Computed values

Within DFT-r2SCAN, rhombohedral Mg₂In₃TiS₈ (R3̄m) is found to have a Curie temperature of 7.5 K, a mean field temperature of 11 K, a Curie Weiss temperature of 11 K, a magnon bandwidth of 12 meV, a spin wave stiffness of 39 meV Å² and an exchange stiffness of 0.05 pJ/m.

The O self-interstitial in a-ZnSnO₃ (averaged over sites) was studied in DFT-r2SCAN (remark: the same calculation in HSE06 failed its lab check; a learned potential made the glass), where its transition level above valence band (+1/0) equals 0.20 eV, its transition level above valence band (0/-1) equals 1.13 eV, its transition level above valence band (-1/-2) equals 0.70 eV and its transition level above valence band (0/-2) equals 0.91 eV.

monoclinic Al₄GeO₈ (C2/m) (temperature: 300) was studied in Boltzmann equation in PET-MAD, on a structure that the potential relaxed and DFT didn't, where its share of the lattice thermal conductivity that is tunnelling between modes at 300 K by the Boltzmann equation in a learned potential equals 2.08 %, its share of the heat-carrying phonons' scattering that is by four-phonon collisions at 300 K by the Boltzmann equation in a learned potential equals 3.1 %, its free path beyond which half of the heat is carried at 300 K by the Boltzmann equation in a learned potential equals 46.7 nm, its lattice thermal conductivity along a at 300 K by the Boltzmann equation in a learned potential equals 15.62 W/(m K), its lattice thermal conductivity along b at 300 K by the Boltzmann equation in a learned potential equals 41.11 W/(m K) and its lattice thermal conductivity along c at 300 K by the Boltzmann equation in a learned potential equals 20.67 W/(m K).

Within HISS, the trigonal CaAg₂S₂(112̄0) surface (P3̄m1) (d_slab = 4.1 Å) (remark: doubtful: it includes the strain energy of another functional's geometry) is found to have a surface energy of 0.6 J/m².

Within DFT-r2SCAN, cubic Nd₃S₄ (I4̄3d) is found to have an interband ε2 (3 eV) of 0.92 and an interband ε2 (5 eV) of 10.

monoclinic Sr₃ZrTi₂O₉ (C2/m) was studied in DFT-HSE06, where its formation energy equals -3.3 eV per atom.

ZnFe₂O₄ (110) covered by ZrH₂ (112) was studied in r²SCAN+rVV10 (remark: this method failed a lab check: work of separation), where its work of separation equals 2.63 J/m².

Within DFT-HSE06, tetragonal Ni₂PtMn (P4/mmm) is found to have a density of states within about 0.2 eV of the Fermi level of 0.329 states/eV per atom, a spin polarisation near the Fermi level of -38.82 %, a shear modulus (Hill average) of 66.98 GPa, a Young's modulus (Hill average) of 175.0 GPa, an elastic constant C11 of 212.5 GPa and an elastic constant C12 of 154.3 GPa.